{"compound": "YOsB2", "space_group": "Pnma", "method": "r2SCAN", "plasma frequency [eV]": 1.86, "rms Fermi velocity [×10⁵ m/s]": 2.16, "resistivity times mean free path [×10⁻¹⁶ Ω m²]": 33.2, "lowest plasma frequency [eV]": 1.64, "highest plasma frequency [eV]": 2.05, "resistivity times mean free path along best axis [×10⁻¹⁶ Ω m²]": 29.0}